First-principles data

We ran r²SCAN on BaYInO4 (barium yttrium indium oxide) (space group No. 14) (absolute temperature 300 K) and found that its median mean free path of heat carriers is 60 nm, its median phonon group velocity (heat-carrying modes) is 2.8 km/s and its median lifetime of heat-carrying phonons is 19 ps. We ran HSE06 + spin-orbit coupling on holes in Sc2HfS5 (scandium hafnium sulfide) (space group No. 63) and found that its peak relaxation-time-normalized power factor at 300 K is 5.5 ×10¹⁰ W/(m K² s), its peak relaxation-time-normalized power factor at 600 K is 15 ×10¹⁰ W/(m K² s) and its peak relaxation-time-normalized power factor at 900 K is 27 ×10¹⁰ W/(m K² s). When C18H12F4MnN2O6 (space group No. 2) is calculated with r²SCAN+rVV10 shifted to the HSE06 gap, the refractive index n (λ → ∞) is 1.74, the electronic contribution to the dielectric constant is 3.02, the n at 589 nm is 1.78, the birefringence in the long-wavelength limit is 0.282, the birefringence value (Δn) at λ = 589 nm is 0.315 and the Abbe's number is 26. When BaTmNpO6 (barium thulium neptunium oxide) (space group No. 163) is calculated with r²SCAN, the shortest Np–O bond length is 2.02 Å, the shortest Tm–O bond length is 2.21 Å and the shortest Ba–O bond length is 2.73 Å. We ran r²SCAN on La2In5Sn (space group Pbam) and found that its optical reflectivity R at 450 nm is 67 %, its optical reflectivity R at 550 nm is 73 %, its optical reflectivity R at 633 nm is 73 % and its optical reflectivity R at 650 nm is 73 %. When As3Ni4P2(11-20) (space group No. 187) (spin-paired calculation) is calculated with r²SCAN, the surface energy is 0.97 J/m^2. We ran r²SCAN on Ca7CuPt2O12 (calcium copper platinum oxide) (space group No. 5) (absolute temperature 600 K) and found that its lattice thermal conductivity along the a axis is 2.0 W/m-K, its κL,b is 1.5 W/m-K and its κL,c is 2.0 W/m-K. When SrNb2O6 (strontium niobium oxide) (space group No. 12) (absolute temperature 600 K) is calculated with r²SCAN, the cubic anharmonicity of the forces at classical thermal amplitudes as a percentage of the harmonic term is 21, the percent of heat-carrying phonon scattering due to four-phonon processes is 12 and the coherences' conductivity κC as a percentage of total lattice thermal conductivity is 14. We ran r²SCAN on SrCaF4 (strontium calcium fluoride) (space group No. 141) and found that its average Bader volume per Sr atom is 15.9 Å3, its average Bader volume per Ca atom is 11.7 Å3 and its average Bader volume per F atom is 15.2 Å3. We ran r²SCAN on Y6Rh2Sn intermetallic (space group No. 71) and found that its avg. Bader charge (Y) is 1.19 e, its avg. Bader charge (Rh) is -2.42 e and its avg. Bader charge (Sn) is -2.28 e. When Li3Hg (space group Pm-3m) is calculated with r²SCAN, the smallest eigenvalue of the plasma frequency tensor is 6.72 eV, the ratio of the second-largest to the largest principal plasma energy is 1, the solar absorptance of a flat surface is 11 %, the daylight transmittance at a film thickness of 10 nm is 46 %, the localized surface plasmon resonance quality factor −ε1/ε2 at 633 nm is 4.15 and the power reflection coefficient at 633 nm is 90 %. We ran HSE06 on O3SSi2 (space group No. 1) (ordered, space group P1, 42% unlike pairs) and found that its V/N is 16.9 Å3/atom. We ran r²SCAN on LiBaPO4 (space group P31c) and found that its ab-plane hole mass is 4.5 m_0 and its c-axis hole effective mass is 1.6 m_0. When a neutral V_Se center (next to 3 Co) in CoO2Se2Sr2Zn (space group No. 8) (cell size N_atoms = 32) is calculated with r²SCAN, the net spin magnetic moment per cell is 0.000 Bohr magnetons and the highest spin moment of any atom is 2.194 Bohr magnetons. When PtCu2Au intermetallic (space group No. 225) is calculated with r²SCAN, the platinum 5d density of states at the Fermi energy per eV per platinum atom is 0.34, the copper 3d density of states at the Fermi energy per eV per copper atom is 0.12 and the gold 5d density of states at the Fermi energy per eV per gold atom is 0.11. We ran r²SCAN+rVV10 on In7Te10 (indium telluride) (space group No. 155) and found that its calculated density is 5.59 g cm⁻³, its energy relative to competing phases is -2 meV/atom and its energy of cohesion is 2.99 eV per atom. We ran a fit to the RPA's screening (on r²SCAN's bands) on CaHg2Cd3F12 (calcium mercury cadmium fluoride) (space group No. 25) and found that its inverse screening length is 1.44 Å⁻¹. When CaZrN2 (space group R-3m) (-0.5% biaxial strain in the (0001) plane) is calculated with r²SCAN, the strain-induced change in total energy is 1.021 meV/atom and the direction-averaged in-plane stress σip (positive for tension) is -2.230 GPa. We ran r²SCAN+rVV10 on Sr2MnGaTe5 (strontium manganese gallium telluride) (space group No. 36) (remark: metallic, and in good metals electrons carry most of the heat) and found that its bulk/shear modulus ratio is 1.89, its longitudinal wave velocity is 2.96 km/s, its transverse speed of sound is 1.65 km/s, its Debye sound velocity vD is 1.84 km/s, its Debye characteristic temperature is 173 K and its κ_min is 0.35 W/m-K. When K2CN2 (space group C2/m) is calculated with r²SCAN, the elastic constant C46 is -3.2 GPa. We ran r²SCAN with HSE06 band edges on a Si_V center in zircon-type O4ScV (space group No. 141) (remark: further charges may be stable) and found that its emission bandwidth at 300 K for electron capture by a center of charge 0 is 0.65 eV. We ran r²SCAN on TlNp2F8 (thallium neptunium fluoride) (space group No. 12) and found that its computed band gap with SOC is 0.00 eV. We ran PBE+U on GeMn3NiO7 (space group P63) and found that its unit-cell parameter a is 7.976 Å and its lattice constant c is 4.938 Å. We ran r²SCAN on Pa5Zr intermetallic (space group No. 12) and found that its D(EF) is 1.75 per eV per atom.